Compound & Space group & Case & Method & Surface ionization energy [eV] \\
\hline
Mg$_{3}$MoO$_{6}$(11$\bar{2}$0) surface & #146 & terminated by 2 O over O, from the bulk band edges & r2SCAN meta-GGA & 7.6 \\
Ca$_{4}$ZrN$_{4}$(01$\bar{1}$) surface & #2 & terminated by Ca over N and Ca, from the bulk band edges & HSE06 hybrid DFT & 2.8 \\
Cu$_{2}$Ga$_{2}$SeS$_{3}$(001) surface & #5 & terminated by Cu over Se, from the bulk band edges & HSE06 hybrid DFT & 5.7 \\
Pb2(HF2)(PF6)F2 & P-1 & (101) surface, ending in Pb over F, from the bulk band edges & r2SCAN+rVV10 & 7.6 \\